Computed values

According to DFT-r2SCAN, holmium dititanate pyrochlore has a unit-cell volume (Z = 8) of 1016 Å³ and a volume per atom of 11.55 Å³. According to DFT-r2SCAN, LaFe$_2$CoC in P4/mmm has a unit-cell volume of 70.05 Å³ and a number of formula units Z of 1. At the DFT-r2SCAN level, Ti$_3$Be$_7$Si$_2$ in R3m shows a unit-cell volume (hexagonal axes, 36 atoms) of 388.1 Å³. At the DFT-r2SCAN level, BaAl$_2$SiSe$_6$ in P1 shows a unit-cell volume of 268.6 Å³ and a number of formula units Z of 1. At the DFT-PBEsol level, SrI2 in Pbca shows a unit-cell volume of 968.2 Å³, a number of formula units Z of 8 and a volume per atom of 40.34 Å³. At the CHGNet 0.3.0 (machine-learned potential) level, purple plague (gold dialuminide) in Fm-3m shows a unit-cell volume of 222.1 Å³ and a number of atoms in the cell of 12. At the PET-OMat-S (machine-learned potential) level, MgHg$_2$STe$_2$ in P3m1 shows a unit-cell volume (Z = 1) of 192.9 Å³ and a volume per atom of 32.14 Å³. At the MACE-MPA-0 (machine-learned potential) level, CoMoAs$_2$ in P6$_3$/mmc shows a unit-cell volume (Z = 2) of 120.8 Å³. At the r2SCAN+U level, CaVF$_4$ in C2/c shows a unit-cell volume (Z = 4) of 305.8 Å³. At the r2SCAN+SOC level, Zn2SnSiAs4 in I-42m shows a unit-cell volume of 371.6 Å³ and a number of atoms in the cell of 16. According to r2SCAN+rVV10, C$_8$H$_{13}$CdCl$_2$N$_5$O$_4$ in P-1 has a unit-cell volume (Z = 2) of 660.0 Å³. At the r2SCAN+rVV10 level, Ca3CdBr8 in R-3m shows a unit-cell volume (hexagonal axes) of 1123 Å³ and a number of formula units Z of 3. At the rSCAN level, BiTeF in P6$_3$mc shows a unit-cell volume (6 atoms) of 166.8 Å³. According to DFT-r2SCAN, mercury(II) telluride (HgTe) in Pnma has a unit-cell volume (8 atoms) of 281.6 Å³. According to DFT-PBEsol, KH in Fm-3m has a unit-cell volume of 175.7 Å³ and a number of formula units Z of 4. According to PET-OMAD-S (machine-learned potential), CsCl-type LiAg has a unit-cell volume of 30.00 Å³ and a number of formula units Z of 1.